At the PET-OMat-S (machine-learned potential) level, ZrNbSn (I4/mmm) shows a cell volume (12 atoms) of 257.5 Å³.

According to hybrid DFT (HSE06), AuIrTe2 (R-3m) has a cell volume (hexagonal axes) of 324.8 Å³ and a number of atoms in the cell of 12.

At the r²SCAN+rVV10 level, HoSCl (Pmmn) shows a cell volume (6 atoms) of 156.1 Å³ and a volume per atom of 26.01 Å³.

At the DFT (r2SCAN) level, Ag2Cu2PF (P4mm) shows a cell volume (6 atoms) of 93.86 Å³.

According to DFT (LDA), LiRuSb2O6 (R3) (remark: doubtful: it relaxed to a cell whose proportions differ from the given one's by over 8%) has a cell volume (hexagonal axes) of 349.6 Å³, a number of atoms in the cell of 30 and a volume per atom of 11.65 Å³.

At the DFT-PBEsol level, Ca3PtAl3Sn2 (P-62m) shows a cell volume (Z = 1) of 197.9 Å³ and a volume per atom of 21.99 Å³.

At the DFT (r2SCAN) level, CuAl2-type FeSn2 shows a cell volume (Z = 4) of 230.6 Å³.

At the AM05 level, Mg5ZnTe3Se3 (R3) shows a cell volume (hexagonal axes, Z = 3) of 1048 Å³.

At the DFT (r2SCAN) level, Fe2Ir (I4/mmm) shows a cell volume (Z = 2) of 77.82 Å³.

At the DFT (r2SCAN) level, Sr2P2O7 (C2/m) shows a cell volume of 324.3 Å³ and a number of formula units Z of 2.

According to DFT (r2SCAN), Rh3Ir5 (I-4m2) has a cell volume of 225.3 Å³ and a number of atoms in the cell of 16.

At the DFT (r2SCAN) level, Na3La9Gd4Ru4I20 (P1) shows a cell volume of 1535 Å³ and a number of formula units Z of 1.

At the DFT (LDA) level, Li2AuCl (Fm-3m) shows a cell volume of 266.0 Å³ and a number of atoms in the cell of 16.

According to DFT (r2SCAN), K4Zn2OS3 (Cm) has a cell volume of 473.2 Å³ and a number of atoms in the cell of 20.

According to DFT (r2SCAN), ScV2Mn6Ge4 (P6/mmm) has a cell volume (13 atoms) of 184.7 Å³ and a volume per atom of 14.21 Å³.

According to DFT-PBEsol, In2MnPbTe4 (I-42m) has a cell volume (16 atoms) of 455.0 Å³.